DFT results

Task: estimate the r2SCAN meta-GGA result for IrLa6Ru in R-3, #148.
Answer: energy above the hull (EAH) 58 meV per atom, atomization energy per atom 4.98 eV/atom, density of states at the Fermi level 0.90 per eV per atom, unrenormalised electronic heat capacity coefficient 16.96 mJ/(mol K²), mass per unit volume 6.63 g/cc and formation energy with SOC -0.343 eV/atom